When Ti6PdSn (No. 143) is calculated with DFT (PBEsol), the volume of the conventional unit cell is 394.0 Å³ and the number of formula units Z is 3. We ran DFT (PBE) on PbZnTe2 (No. 140) and found that its volume of the conventional unit cell is 464.1 Å³ and its number of atoms in the cell is 16. We ran DFT (PBEsol) on Sr2HfZrO6 (I4/m) and found that its volume of the conventional unit cell is 271.8 Å³, its number of formula units Z is 2 and its volume per atom is 13.59 Å³. We ran PBE+D3 on Cs2AgBiCl6 double perovskite (Fm-3m) and found that its volume of the conventional unit cell (Z = 4) is 1261 Å³. When thallium cobalt trichloride (TlCoCl3) (No. 167) is calculated with HSE06 hybrid DFT, the volume of the conventional unit cell (hexagonal axes) is 715.2 Å³ and the number of atoms in the cell is 30. When Be2Hg2Zn3Te7 (No. 160) is calculated with PBEsol0+SOC, the volume of the conventional unit cell (hexagonal axes, 42 atoms) is 1163 Å³. When AgLi2PS4 (No. 121) is calculated with PET-OMat-S (machine-learned potential), the volume of the conventional unit cell (16 atoms) is 324.4 Å³. We ran r2SCAN meta-GGA on HgGa4As4S (R3m) and found that its volume of the conventional unit cell (hexagonal axes) is 698.7 Å³ and its number of atoms in the cell is 30. We ran r2SCAN meta-GGA on CaMgAl4 (No. 216) and found that its volume of the conventional unit cell is 478.3 Å³ and its number of atoms in the cell is 24. When Ti4Ni3 (No. 191) is calculated with r2SCAN meta-GGA, the volume of the conventional unit cell is 94.92 Å³ and the number of formula units Z is 1. We ran r2SCAN meta-GGA on zinc-blende lithium chloride and found that its volume of the conventional unit cell is 163.1 Å³, its number of atoms in the cell is 8 and its volume per atom is 20.39 Å³. We ran r2SCAN meta-GGA on LiZr3N4 (No. 221) and found that its volume of the conventional unit cell is 91.60 Å³, its number of atoms in the cell is 8 and its volume per atom is 11.45 Å³.